1. La2MnAl3 [P63/mmc]: r2SCAN magnitude of the Mn quadrupole coupling constant 6.31 MHz, frequency of the uppermost Mn NQR line 1.86 MHz, aluminum electric field gradient (V<sub>zz</sub>) 1.59 ×10²¹ V/m², EFG asymmetry parameter η at the Al site 0.99, magnitude of the Al quadrupole coupling constant 5.65 MHz, frequency of the uppermost Al NQR line 1.50 MHz
2. Sr<sub>2</sub>Pt<sub>4</sub>Sn<sub>3</sub>Bi [P-4m2, No. 115]: r2SCAN magnitude of the Bi quadrupole coupling constant 344 MHz, frequency of the uppermost Bi NQR line 57.4 MHz